crystal; space group; case; functional; result
Cs2NaTiF6; Fm-3m; (110) surface, 6.2 Å film; r²SCAN; "mean distance to the nearest neighbour 2.183 Å; distance between the film's outermost nuclei 5.576 Å; shortest distance between two atoms 1.905 Å"
CO6Si2; C2, no. 5; (001) in-plane biaxial strain of +1.5%, no out-of-plane cell relaxation; GGA-PBEsol; "mean distance to the nearest neighbour 1.491 Å; shortest distance from C to its first shell of neighbours 1.391 Å; longest distance from C to its first shell of neighbours 1.391 Å"
Sr2CaP4; Fdd2; (010) surface, 4.3 Å film; HSE; "mean distance to the nearest neighbour 2.550 Å; distance between the film's outermost nuclei 2.728 Å; shortest distance between two atoms 2.229 Å"
Mo2TaW(010) slab; Immm, no. 71; d_slab = 4.5 Å; r²SCAN; "mean distance to the nearest neighbour 2.627 Å; distance between the film's outermost nuclei 2.370 Å; shortest distance between two atoms 2.573 Å"
CuInNi8Sn2; P3m1, no. 156; cell parameters taken from PdNi8CuSn2; r²SCAN; "mean distance to the nearest neighbour 2.511 Å; mean distance from the In site to its 8 nearest neighbours 2.523 Å"
CoFe6(11-20) slab; R-3, no. 148; d_slab = 15.7 Å; GGA-PBEsol; "mean distance to the nearest neighbour 2.390 Å; distance between the film's outermost nuclei 14.74 Å; shortest distance between two atoms 2.305 Å"
PdTa5(110) slab; P4/mmm, no. 123; d_slab = 4.6 Å; r²SCAN; "mean distance to the nearest neighbour 2.673 Å; distance between the film's outermost nuclei 2.305 Å; shortest distance between two atoms 2.654 Å"
Al4Co3Pt; P4/mmm, no. 123; +1.5% [110] uniaxial strain, lateral dimensions fixed; r²SCAN; "mean distance to the nearest neighbour 2.479 Å; shortest distance from Pt to its first shell of neighbours 2.679 Å; longest distance from Pt to its first shell of neighbours 2.822 Å"
Bi2CaCdK2; P-4m2, no. 115; cell parameters taken from K2CaCdSb2; r²SCAN; "mean distance to the nearest neighbour 3.267 Å; mean distance from the Bi site to its 4 nearest neighbours 3.106 Å"
ordered Ga0.6Al0.4P0.4Sb0.6; R3m, no. 160; applied [11-20]–[1-100] shear of +2.25%; r²SCAN; "mean distance to the nearest neighbour 2.488 Å; shortest distance from P to its first shell of neighbours 2.373 Å; longest distance from P to its first shell of neighbours 2.506 Å"
PbMg2ZnTe4; Pmm2; on the lattice of HgMg2ZnTe4; HSE; "mean distance to the nearest neighbour 2.710 Å; mean distance from the Pb site to its 4 nearest neighbours 3.054 Å"
Au5Mo; P2/m, no. 10; (001) in-plane biaxial strain of +1.6%, no out-of-plane cell relaxation; GGA-PBEsol; "mean distance to the nearest neighbour 2.809 Å; shortest distance from Mo to its first shell of neighbours 2.808 Å; longest distance from Mo to its first shell of neighbours 2.985 Å"
AgInTi(100) slab; C2/m, no. 12; d_slab = 7.1 Å; r²SCAN; "mean distance to the nearest neighbour 2.853 Å; distance between the film's outermost nuclei 5.143 Å; shortest distance between two atoms 2.790 Å"
ordered Ga0.2Al0.8P0.4Sb0.6(010) slab; Cm, no. 8; d_slab = 4.2 Å; HSE; "mean distance to the nearest neighbour 2.422 Å; distance between the film's outermost nuclei 3.232 Å; shortest distance between two atoms 2.287 Å"
Ge2Pb3Si; P3m1, no. 156; cell parameters taken from Sn3Ge2Si; r²SCAN; "mean distance to the nearest neighbour 2.629 Å; mean distance from the Pb site to its 4 nearest neighbours 2.638 Å"
IrSiTa(001) slab; Pnma, no. 62; d_slab = 14.5 Å; r²SCAN; "mean distance to the nearest neighbour 2.476 Å; distance between the film's outermost nuclei 13.03 Å; shortest distance between two atoms 2.366 Å"